First-principles data

1. MgZn2N2 [P-3m1], (01-11) surface, ending in N over MgZn2: r2SCAN meta-GGA onset of empty surface states below the bulk CB edge 0.20 eV, isotropic part of the surface stress tensor (positive for tension) 0.7 N/m
2. Mg4VO5(0 0 1) surface [I4/m, #87], Mg4VO5 termination above Mg4VO5: r²SCAN+U onset of empty surface states below the bulk CB edge 1.31 eV, isotropic part of the surface stress tensor (positive for tension) 3.1 N/m
3. SmBS3(0 1 0) surface [Pna21, #33], S termination above S: r2SCAN meta-GGA (remark: 4f levels left out) onset of empty surface states below the bulk CB edge 0.21 eV, isotropic part of the surface stress tensor (positive for tension) 0.5 N/m